* Mn2STe (I-42d): MACE-MPA-0 (machine-learned potential) (remark: not the ground state) cell volume (16 atoms) 437.6 Å³
* HgCd2Te3 (Cc): r2SCAN+rVV10 cell volume (Z = 4) 832.6 Å³
* As3 Cs1 O6 (P2₁, #4): hybrid DFT (HSE06) cell volume (20 atoms) 449.0 Å³
* TiMo2Si2C5 (P3m1): DFT (r2SCAN) cell volume 118.5 Å³, number of formula units Z 1
* O1 Y3 (P6₃22, #182): optPBE-vdW cell volume (Z = 2) 187.0 Å³
* hcp palladium: rev-vdW-DF2 cell volume (2 atoms) 30.45 Å³
* Si3 Sn1 (R3m, #160): MACE-MPA-0 (machine-learned potential) cell volume (hexagonal axes) 287.6 Å³, number of formula units Z 3
* HfRuAl2 (F-43m): PET-MAD-S 1.6 (machine-learned potential) cell volume 251.5 Å³, number of formula units Z 4, volume per atom 15.72 Å³
* Mn6 Po4 Si1 (I4/mmm, #139): r2SCAN+rVV10 cell volume 578.6 Å³, number of atoms in the cell 22, volume per atom 26.30 Å³
* D022 tantalum trialuminide: DFT-PBEsol cell volume 124.4 Å³, number of formula units Z 2
* Co3 Ga1 Nd2 (R3̄m, #166): DFT (r2SCAN) cell volume (hexagonal axes, 18 atoms) 320.0 Å³
* Cd2 S2 Te1 Zn1 (I4̄m2, #119): PET-OMAD-S+D3(BJ) (machine-learned potential) cell volume (12 atoms) 296.7 Å³
* Cd1 Mg3 Mn2 O6 (Cm, #8): PET-OMat-S (machine-learned potential) cell volume 325.4 Å³, number of formula units Z 2
* Hf1 N2 Ti3 (P4mm, #99): DFT (r2SCAN) cell volume (6 atoms) 78.15 Å³, volume per atom 13.02 Å³
* wurtz-stannite Cu₂CdSiS₄: r2SCAN+rVV10 cell volume (Z = 2) 302.1 Å³
* Ge1 La1 Pt1 (I4₁md, #109): DFT-PBEsol cell volume (Z = 4) 268.9 Å³
* Al1 N2 Y1 (P3m1, #156): DFT-PBE cell volume (Z = 3) 172.4 Å³, volume per atom 14.37 Å³
* Sc3GaC (P63/mmc): MACE-MPA-0 (machine-learned potential) cell volume (Z = 2) 180.1 Å³
* CePaS3 (Pnma): DFT (r2SCAN) cell volume 468.0 Å³, number of atoms in the cell 20
* Ba1 O12 P4 Sr1 (P2/m, #10): PET-OMat-S (machine-learned potential) cell volume 210.9 Å³, number of formula units Z 1
* GST124 (R3̄m, #166): DFT-PBEsol cell volume (hexagonal axes, Z = 3) 604.3 Å³
* Be1 Br1 I1 (Pmm2, #25): r2SCAN+rVV10 cell volume (Z = 1) 83.34 Å³, volume per atom 27.78 Å³
* Ca5TeS4 (R-3m): r2SCAN+rVV10 cell volume (hexagonal axes) 734.7 Å³, number of atoms in the cell 30
* Cr1 La3 N5 (I4/mcm, #140): r2SCAN+rVV10 cell volume 526.3 Å³, number of atoms in the cell 36
* Hg3 S2 Te3 Zn2 (Cm, #8): SG4 cell volume (20 atoms) 560.2 Å³
* L11 PdPt (R3̄m, #166): DFT-PBE cell volume (hexagonal axes, Z = 3) 92.34 Å³, volume per atom 15.39 Å³
* LiPO3 (Cc): DFT (r2SCAN) cell volume 275.0 Å³, number of atoms in the cell 20
* Cd3 Mg2 S4 Se1 (Imm2, #44): hybrid DFT (HSE06) cell volume 500.2 Å³, number of formula units Z 2, volume per atom 25.01 Å³
* Pt1 Sc2 (P6̄2m, #189): DFT (r2SCAN) cell volume 183.9 Å³, number of atoms in the cell 9, volume per atom 20.43 Å³
* HfTiPd2Ge4 (P4mm): MACE-MPA-0 (machine-learned potential) cell volume 134.2 Å³, number of formula units Z 1, volume per atom 16.78 Å³
* SnSSe (Cmc21): HSE06+D3 cell volume 301.3 Å³, number of atoms in the cell 12
* CeRh2P2 (P4/nmm): MACE-MPA-0 (machine-learned potential) cell volume 165.2 Å³, number of atoms in the cell 10